Simulation summary

Compound; Symmetry; Theory; Remark; Result
Li2GaAlGe2; R3m; PBEsol; -; unit cell volume (hexagonal axes, 18 atoms) 322.0 Å³
Co3Ru2Si5; C2/m; PBEsol; -; volume of the conventional unit cell (20 atoms) 229.8 Å³
Co1 Fe4 Zr5; P4/mmm; PBEsol; -; "conventional cell volume (10 atoms) 153.3 Å³; volume per atom 15.33 Å³"
InVO4; Cmcm; PBEsol; -; "cell volume (24 atoms) 325.7 Å³; volume per atom 13.57 Å³"
BaNi5Sb3; Cmcm; r2SCAN; -; "volume of the conventional unit cell 658.8 Å³; number of atoms in the cell 36"
CoB; Cmcm; PET-OMat-S (machine-learned potential); -; unit cell volume (Z = 4) 62.52 Å³
Hf2RuSi2; Immm; HSE06; -; "unit cell volume 162.0 Å³; number of atoms in the cell 10"
B2 Co1 Fe2 Pt1; Fmm2; r2SCAN; doubtful; unit-cell volume (Z = 4) 237.4 Å³